## Cs$_2$TlScS$_4$ (Fddd)
r2SCAN+rVV10 results
calculated direct band gap: 2.37 eV
calculated SOC-corrected band gap: 2.38 eV

## Mg2ZnO3 (Imm2)
HSE06 results
calculated direct band gap: 4.13 eV

## MnSnF$_6$ (Fm$\bar{3}$m)
HSE06 results
calculated direct band gap: 3.94 eV
calculated SOC-corrected band gap: 3.94 eV

## NaAg$_2$InF$_6$ (P2$_1$/c)
HSE06 results
calculated direct band gap: 3.72 eV
calculated SOC-corrected band gap: 3.53 eV

## TlSbTeO6 (Imma)
HSE06 results
calculated direct band gap: 3.57 eV

## TaClF$_8$ (Pcca)
r2SCAN+rVV10 results
calculated direct band gap: 4.00 eV
calculated SOC-corrected band gap: 4.00 eV

## ordered Hg$_{0.5}$Zn$_{0.5}$Te (I$\bar{4}$2d)
HSE06 results
calculated direct band gap: 1.03 eV

## RbKTcBr$_6$ (P$\bar{3}$1c)
HSE06 results
calculated direct band gap: 2.86 eV

## CsK$_2$CoO$_2$ (I4/mmm)
HSE06 results
calculated direct band gap: 2.66 eV

## PtSe$_2$ (R$\bar{3}$m)
HSE06 results
calculated direct band gap: 1.10 eV
calculated SOC-corrected band gap: 0.44 eV
calculated smallest direct gap including spin–orbit coupling (SOC): 1.10 eV
experiment: PtSe2 (1T, P-3m1): band gap = 0.62 eV (film, bilayer, scanning tunneling spectroscopy)

## BaSbO$_2$Br (Cmcm)
HSE06 results
calculated direct band gap: 3.91 eV

## Ag$_2$O$_3$ (Fdd2)
r2SCAN+U results
calculated direct band gap: 0.89 eV